DFT results

r2SCAN predicts that NaPtIn5 [P4/mmm] has a n(Pt 5d) per atom summed over filled states of 9.0, a barycentre of the filled part of the Pt 5d band referenced to the Fermi energy of -3.66 eV, a n(In 5s) per atom summed over filled states of 1.2, a barycentre of the filled part of the In 5s band referenced to the Fermi energy of -5.46 eV, a n(In 5p) per atom summed over filled states of 2.0 and a barycentre of the filled part of the In 5p band referenced to the Fermi energy of -3.39 eV.
r2SCAN predicts that Li4 Np1 S8 U3 [R-3m] has a n(U 6d) per atom summed over filled states of 2.2, a n(U 5f) per atom summed over filled states of 3.0, a barycentre of the filled part of the U 5f band referenced to the Fermi energy of -0.92 eV, a n(Np 6d) per atom summed over filled states of 2.1, a n(Np 5f) per atom summed over filled states of 4.1 and a barycentre of the filled part of the Np 5f band referenced to the Fermi energy of -1.46 eV.
r2SCAN gives Gd2WO6 [P2/c] a n(Gd 5d) per atom summed over filled states of 1.1, a normalized first moment of the occupied Gd 5d projected density of states about the VBM of -2.80 eV, a n(Gd 4f) per atom summed over filled states of 7.1, a normalized first moment of the occupied Gd 4f projected density of states about the VBM of -2.07 eV, a n(W 5d) per atom summed over filled states of 3.0 and a normalized first moment of the occupied W 5d projected density of states about the VBM of -4.28 eV.
r2SCAN gives Al4 Ir1 Pd2 Sr1 [R-3m] a n(Ir 5d) per atom summed over filled states of 8.2, a barycentre of the filled part of the Ir 5d band referenced to the Fermi energy of -3.63 eV, a n(Pd 4d) per atom summed over filled states of 9.3, a barycentre of the filled part of the Pd 4d band referenced to the Fermi energy of -4.02 eV, a n(Al 3p) per atom summed over filled states of 2.3 and a barycentre of the filled part of the Al 3p band referenced to the Fermi energy of -3.52 eV.
r2SCAN predicts that phenakite-type LiZnAsO4 has a n(O 2p) per atom summed over filled states of 5.1 and a normalized first moment of the occupied O 2p projected density of states about the VBM of -2.27 eV.
r2SCAN gives Ag2In8Ga3 [Cmmm] a n(Ag 4d) per atom summed over filled states of 9.7, a barycentre of the filled part of the Ag 4d band referenced to the Fermi energy of -5.55 eV, a n(In 5s) per atom summed over filled states of 1.2, a barycentre of the filled part of the In 5s band referenced to the Fermi energy of -4.95 eV, a n(In 5p) per atom summed over filled states of 1.8 and a barycentre of the filled part of the In 5p band referenced to the Fermi energy of -3.53 eV.
r2SCAN predicts that Co6 Ga5 Nb1 [Cmmm] has a n(Ga 4p) per atom summed over filled states of 2.4 and a barycentre of the filled part of the Ga 4p band referenced to the Fermi energy of -4.50 eV.
r2SCAN gives Au3 Bi1 Ca2 [Pmm2] a n(Au 5d) per atom summed over filled states of 9.8, a barycentre of the filled part of the Au 5d band referenced to the Fermi energy of -4.42 eV, a n(Bi 6s) per atom summed over filled states of 1.9, a barycentre of the filled part of the Bi 6s band referenced to the Fermi energy of -11.11 eV, a n(Bi 6p) per atom summed over filled states of 4.0 and a barycentre of the filled part of the Bi 6p band referenced to the Fermi energy of -2.73 eV.
r2SCAN predicts that Au1 Pd2 [I4/mmm] has a n(Pd 4d) per atom summed over filled states of 9.3, a barycentre of the filled part of the Pd 4d band referenced to the Fermi energy of -2.18 eV, a n(Au 5d) per atom summed over filled states of 9.7 and a barycentre of the filled part of the Au 5d band referenced to the Fermi energy of -3.97 eV.
r2SCAN+rVV10 predicts that Po1 Se3 Sn4 [Pm] has a n(Sn 5s) per atom summed over filled states of 1.8, a normalized first moment of the occupied Sn 5s projected density of states about the VBM of -6.35 eV, a n(Sn 5p) per atom summed over filled states of 1.9, a n(Po 6p) per atom summed over filled states of 4.2, a normalized first moment of the occupied Po 6p projected density of states about the VBM of -2.71 eV and a n(Se 4p) per atom summed over filled states of 4.5.
r2SCAN gives CsTl2CdF5 [Immm] a n(Cd 4d) per atom summed over filled states of 9.9, a normalized first moment of the occupied Cd 4d projected density of states about the VBM of -5.80 eV, a n(F 2p) per atom summed over filled states of 5.7 and a normalized first moment of the occupied F 2p projected density of states about the VBM of -2.40 eV.
r2SCAN predicts that Rh2 Si2 Y1 [P4/nmm] has a n(Y 4d) per atom summed over filled states of 2.0, a barycentre of the filled part of the Y 4d band referenced to the Fermi energy of -2.79 eV, a n(Rh 4d) per atom summed over filled states of 8.4, a barycentre of the filled part of the Rh 4d band referenced to the Fermi energy of -3.29 eV, a n(Si 3p) per atom summed over filled states of 2.8 and a barycentre of the filled part of the Si 3p band referenced to the Fermi energy of -3.83 eV.